DFT results

ordered K$_{0.5}$Na$_{0.5}$O$_{3}$ (space group P-1) / DFT (r2SCAN) / splitting between the top valence band and the next same-spin band: 0.61 eV
TlNbO$_{3}$ (thallium niobium oxide) (space group P4mm) / r2SCAN+rVV10 / average volume per atom: 15.2 A^3/atom